KAu8Ga14 (space group I4/mmm)
functional: r²SCAN+rVV10, from the Fermi surface
mean plasma frequency: 5.41 eV

InBr (space group Cmcm)
functional: r²SCAN+D3
formation energy: -0.8 eV per atom
experiment: formation enthalpy -41.9 kcal/mol (298 K)

Rh4CuIn3 (space group P4/mmm)
functional: DFT (r2SCAN)
real permittivity ε′ at 633 nm: -1.5
ε_2 at 633 nm: 21

L12 AgCu3 (space group Pm-3m), (111) surface, 8.6 Å film
functional: DFT (r2SCAN)
mean NN distance: 2.569 angstrom
distance between the top and bottom atomic planes of the slab: 6.673 angstrom
minimum nearest-neighbour distance: 2.548 angstrom

Sn2Ge2STeSe2 (space group Pm)
functional: r²SCAN+rVV10
average distance from Se to its 3 nearest neighbors: 2.664 angstrom
average distance from Te to its 3 nearest neighbors: 2.751 angstrom

Sr2Pt4Bi3Sb (space group P-4m2)
functional: r²SCAN+rVV10
density of states at the Fermi level with spin-orbit coupling: 0.51 per eV per atom

CsK2InCl6 (space group R3), -2% biaxial strain in the (0001) plane
functional: DFT (r2SCAN)
out-of-plane strain normal to (0001): 2.713 %

SnC5ONH4SCl (space group P-1)
functional: r²SCAN+rVV10
magnitude of the S quadrupole coupling constant: 31.5 MHz
highest nuclear quadrupole resonance frequency of sulfur: 15.8 MHz
Cl-site V_zz: 8.75 ×10²¹ V/m²
chlorine electric field gradient (EFG) asymmetry parameter: 0.70
magnitude of the Cl quadrupole coupling constant: 17.3 MHz
highest nuclear quadrupole resonance frequency of chlorine: 9.32 MHz